Calculated properties

crystal; symmetry; functional; remark; result
InAl3P2SbAs; Amm2; r2SCAN0; -; volume of the unit cell (16 atoms) 384.1 Å³
chromium hexacarbonyl; Pnma; revPBE+D3; D3 may have made this false; volume of the unit cell (52 atoms) 810.7 Å³
CaCuP; P6₃/mmc; LDA; -; volume of the unit cell (6 atoms) 104.0 Å³
La₃Co; Pnma; r2SCAN+rVV10; -; volume of the unit cell (16 atoms) 461.9 Å³
PtCo₃Al₄; P4/mmm; PBEsol; -; "volume of the unit cell 96.17 Å³; number of atoms in the cell 8"
Hg₃GeP₂Se₂; P-4m2; r2SCAN; -; "volume of the unit cell 206.6 Å³; number of formula units Z 1"
BiInSe; Pnma; r2SCAN+rVV10; -; "volume of the unit cell 367.8 Å³; number of formula units Z 4"
barium hydride iodide; P4/nmm; PBEsol; -; volume of the unit cell (Z = 2) 164.2 Å³
hafnium silicate; P2; r2SCAN; -; "volume of the unit cell 276.1 Å³; number of atoms in the cell 18"
Co3Nb(PO4)4; Pm; r2SCAN+U; -; volume of the unit cell (Z = 1) 285.4 Å³
Ra2ZnTeO6; Fm-3m; PET-MAD-S 1.6 (machine-learned potential); -; "volume of the unit cell 570.5 Å³; number of atoms in the cell 40"
Ir2As3N; P21; SG4; -; "volume of the unit cell (Z = 2) 185.1 Å³; volume per atom 15.43 Å³"
Mg₂GeTe₄; I-42m; r2SCAN; -; volume of the unit cell (Z = 2) 493.4 Å³
AgNiIn₃; P3m1; PBEsol; -; "volume of the unit cell 97.28 Å³; number of formula units Z 1"
KAg₃ZrSe₄; P-43m; PBEsol; -; "volume of the unit cell 260.4 Å³; number of atoms in the cell 9"
ErPSe₄; I4₁/acd; r2SCAN; -; volume of the unit cell (96 atoms) 2513 Å³
TaPd₂; Immm; HISS; -; volume of the unit cell (6 atoms) 92.78 Å³
Bi₂Te₂Se; P2₁/m; PBEsol; -; "volume of the unit cell (Z = 2) 321.8 Å³; volume per atom 32.18 Å³"
L12 LuPt₃; Pm-3m; PBE; -; "volume of the unit cell 68.12 Å³; number of formula units Z 1"
TlSc₃S₅; P2₁/m; r2SCAN; -; volume of the unit cell (18 atoms) 416.2 Å³
Zr₂TiNiPd₃As₄; Pm; r2SCAN; -; "volume of the unit cell 188.1 Å³; number of formula units Z 1; volume per atom 17.10 Å³"
Sn₂Cd₃Se₄Te; Imm2; r2SCAN; -; volume of the unit cell (20 atoms) 667.5 Å³
LiHfPdAl; F-43m; vdW-DF-cx; -; "volume of the unit cell 249.9 Å³; number of formula units Z 4"
Y₃Th₅Ru₈; Pm-3m; r2SCAN+rVV10; -; "volume of the unit cell 337.1 Å³; number of atoms in the cell 16"
Mg₂NiPd₃Al₂; I4mm; HSE06; -; "volume of the unit cell 233.0 Å³; number of atoms in the cell 16"
BaCaTi₂O₆; Amm2; rigid-ion Morse (force field); doubtful; "volume of the unit cell 242.3 Å³; number of atoms in the cell 20"
ZrNiPdSi₂; I-4m2; PBEsol; -; "volume of the unit cell 144.9 Å³; number of atoms in the cell 10"
CoPd2Be3; P4/mmm; r2SCAN; -; "volume of the unit cell 122.8 Å³; number of formula units Z 2"
Fe₇GaAl₄; P-3m1; HSE06; -; "volume of the unit cell 157.1 Å³; number of formula units Z 1; volume per atom 13.09 Å³"
BaPtPb; P2₁3; PET-MAD-S 1.6 (machine-learned potential); -; volume of the unit cell (12 atoms) 389.3 Å³
Co₆Ni₆H₅; P-3m1; r2SCAN; -; "volume of the unit cell 137.4 Å³; number of formula units Z 1"
NiFeF₆; R-3; r2SCAN; -; volume of the unit cell (hexagonal axes, 24 atoms) 279.1 Å³